First-principles data

| formula | space group | system | theory | remark | work function φ [eV] | experiment |
|---|---|---|---|---|---|---|
| AuCu2InSn4 | P-3m1 | (10-10) slab, 11.3-Å-thick slab | DFT (LDA) | - | 4.2 | - |
| RbPt5Ge2 | Immm | (103) slab | DFT (r2SCAN) | - | 3.8 | - |
| V5B6 | Cmmm | (131) surface | DFT (r2SCAN) | - | 4.7 | - |
| Ba2As | - | slab model of the (100) surface, ≈10 Å thick, Ba → La substitution at the outermost Ba sites | DFT-PBEsol | - | 2.2 | - |
| Co3Ni | Pm-3m | (110) slab, terminated by half a layer of Co over CoNi | DFT (r2SCAN) | - | 4.5 | - |
| Y3SbTe2 | Immm | (011) slab, terminated by half a layer of Y over Te, Y and Sb | r²SCAN+rVV10 | - | 2.6 | - |
| Sn4Sb | C2/m | (111) surface | DFT (r2SCAN) | - | 4.3 | - |
| Fe2CoAs2P4 | P-1 | (001) slab, spin-restricted | DFT (r2SCAN) | - | 5.1 | - |
| Ho2CuGe6 | Amm2 | (001) slab, terminated by Ho over Ge | DFT (r2SCAN) | - | 2.5 | - |
| CaCu2Sn2 | C2/m | (40-1) surface, ending in Cu over CaSn2 | DFT (r2SCAN) | - | 3.8 | - |
| VN (vanadium nitride) | P6_3/mmc | (10-12) slab | DFT (r2SCAN) | - | 3.9 | VN (Fm-3m): work function = 3.56 eV |
| RuTlOCl4 | - | two-dimensional (2D) nanosheet | optPBE-vdW | - | 6.7 | - |
| Y3MgAgAu2Ga2 | Amm2 | (010) slab, terminated by Ga over Au | DFT (r2SCAN) | - | 4.4 | - |
| Rh5Ge3 | P63/mcm | (11-22) surface | DFT (r2SCAN) | - | 4.7 | - |
| Sc5SiTe4 | I4/m | (001) surface, ending in Sc5SiTe4 over Sc5SiTe4 | DFT (r2SCAN) | - | 3.4 | - |
| TiTa2AlC2 | P6_3/mmc | (10-11) slab, terminated by Al (out of AlC) over Ta, Ta, C (out of AlC), Ti, C, AlC and Ta | DFT (r2SCAN) | - | 4.2 | - |
| SrAu2In | P6_3/mmc | (10-10) slab, 4.1-Å-thick slab | DFT-PBEsol | doubtful | 3.3 | - |
| L10 VRh | - | (100) slab, terminated by half a layer of Rh over V | DFT (r2SCAN) | - | 4.1 | - |
| YB12 (yttrium dodecaboride) | Fm-3m | (100) slab, terminated by YB4 over 4 B | DFT (r2SCAN) | - | 3.5 | YB12 (Fm-3m): work function = 4.6 eV |
| Ti6C3O2 | C2/m | (131) surface | DFT (r2SCAN) | - | 3.1 | - |
| Rb3NiO2 | P42/mnm | (100) surface, 9.3 Å film | DFT-PBEsol | - | 1.9 | - |
| Mg4Al | Immm | (015) slab | r²SCAN+rVV10 | - | 3.8 | - |
| MgRhSn2 | Cmcm | (112) slab | DFT (r2SCAN) | - | 4.3 | - |
| Ca2Au6Sb | - | slab model of the (10-10) surface, roughly 11 angstroms thick, using the ordered phase's crystallographic axes, outermost gold atoms replaced by platinum | HSE12s | - | 4.0 | - |